{"formula": "BaSrSe₂O₆", "sg": "R-3, No. 148", "xc": "DFT (PBEsol)", "static dielectric constant": 11.4}
{"formula": "(110) ordered Hf₀.₂Zr₀.₈N surface", "sg": "I4/m, No. 87", "case": "ZrN termination above ZrN and HfN", "xc": "r2SCAN meta-GGA", "mean in-plane tensile surface stress [N/m]": 1.6}
{"formula": "MgCdS2", "sg": "R3m", "case": "+1% uniaxial strain along [0001]", "xc": "evGW0@r2SCAN", "theoretical band gap [eV]": 3.44}
{"formula": "(10-10) Zr₃O surface", "sg": "P6₃22, No. 182", "xc": "r2SCAN meta-GGA", "specific surface energy [J/m2]": 1.89}
{"formula": "Ru2SnGe", "sg": "P4/mmm", "xc": "r2SCAN meta-GGA", "remark": "metallic, and in good metals electrons carry most of the heat", "Wiedemann–Franz electronic thermal conductivity at 300 K [W/mK]": 70, "bulk modulus divided by modulus of rigidity": 3.88, "speed of sound (longitudinal) [km s⁻¹]": 5.10, "transverse elastic wave velocity vt [km s⁻¹]": 2.23, "Debye-averaged speed of sound [km s⁻¹]": 2.52, "Debye temperature θD [K]": 304, "amorphous limit of the lattice thermal conductivity [W/mK]": 0.87}
{"formula": "Tl2Hg2PaI6", "sg": "C2/m", "xc": "r2SCAN+rVV10 shifted to the HSE06 gap", "theoretical absorption onset relative to the band gap [eV]": 0.92, "energy at which direct absorption first reaches 10 per micrometre [eV]": 4.31, "optical absorption coefficient for vertical transitions at a wavelength of 589 nm [per μm]": 0.00, "η_max of an ideal 0.5 μm thick solar cell (direct transitions only) [%]": 1.2}
{"formula": "La3MgAlS7", "sg": "P63", "case": "Mg on Al's site, in the growth that favours it most", "xc": "r2SCAN with HSE06 band edges", "remark": "further charges may be stable", "defect formation energy at the valence band maximum (q = +1) [eV]": 1.06, "defect formation energy at the valence band maximum (q = -1) [eV]": 2.08}
{"formula": "Mn₃FeHg₂Al₂", "sg": "Fmmm, No. 69", "xc": "MACE-MPA-0 (machine-learned potential)", "formation energy [eV per atom]": 0.10}
{"formula": "K(100)/MgO(100)", "xc": "r2SCAN+rVV10", "remark": "this method failed a lab check: work of separation", "work of separation (WoS) [J/m2]": 0.200}
{"formula": "GdVO₄(110)/ZnO(10-10)", "xc": "r2SCAN+rVV10", "work of separation (WoS) [J/m2]": 0.856, "shortest film–substrate distance [Å]": 1.98, "interface dipole [eV]": 0.0468}
{"formula": "SrCaBiCmO₆", "sg": "P-1, No. 2", "xc": "r2SCAN meta-GGA", "splitting between the top valence band and the next same-spin band [eV]": 0.01}
{"formula": "V₂RuNi₂Si₄", "sg": "P3m1, No. 156", "xc": "PBEsol+DMFT", "largest lasting magnetic moment of any d shell in the paramagnetic regime [μ_B]": 0.675, "highest instantaneous on-site magnetic moment of the d electrons [μ_B]": 2.049, "ratio of the quasiparticle effective mass to the band mass": 1.514}
{"formula": "SnCl₄·2H₂O", "sg": "Pbcn, No. 60", "xc": "r2SCAN+rVV10", "stiffness coefficient c11 [GPa]": 27.7, "stiffness coefficient c12 [GPa]": 10.0, "stiffness coefficient c13 [GPa]": 13.8, "stiffness coefficient c22 [GPa]": 14.7, "stiffness coefficient c23 [GPa]": 4.6, "stiffness coefficient c33 [GPa]": 37.4}
{"formula": "Ruddlesden–Popper Cs₃Cd₂Cl₇", "xc": "r2SCAN+rVV10", "shortest Cd–Cl bond length [Å]": 2.58, "shortest Cs–Cl bond length [Å]": 3.43}
{"formula": "W₂IrPt", "sg": "Cmmm, No. 65", "xc": "DFT-LDA", "formation energy [eV per atom]": -0.27}
{"formula": "CsLi₂TeI", "sg": "I4mm, No. 107", "xc": "r2SCAN+rVV10", "mean Bader effective charge QB of Cs [e]": 0.79, "mean Bader effective charge QB of Li [e]": 0.88, "mean Bader effective charge QB of Te [e]": -1.64, "mean Bader effective charge QB of I [e]": -0.91}